{"formula": "Ag3Sn alloyed with Fe at 4 of 18 Ag positions", "xc": "r²SCAN", "remark": "it fails the test of stability", "volume change on forming from the elements [%]": -4.99, "heat of formation [eV/atom]": 0.0990, "energy above competing phases [eV/atom]": 0.11}
{"formula": "Au10In3 with Fe on 4 of 20 Au sites and Sb on 2 of 6 In sites", "xc": "r²SCAN", "remark": "it fails the test of stability", "volume change on forming from the elements [%]": -5.63, "heat of formation [eV/atom]": -0.0148, "energy above competing phases [eV/atom]": 0.080}
{"formula": "Cu3Sn alloyed with Ni at 3 of 30 Cu positions", "xc": "r²SCAN", "volume change on forming from the elements [%]": -10.1, "heat of formation [eV/atom]": -0.0192, "energy above competing phases [eV/atom]": 0.040}
{"formula": "Cu9Al4 with Au on 14 of 36 Cu sites and Sn on 8 of 16 Al sites", "xc": "r²SCAN", "remark": "it fails the test of stability", "volume change on forming from the elements [%]": -4.62, "heat of formation [eV/atom]": -0.1259, "energy above competing phases [eV/atom]": 0.0689}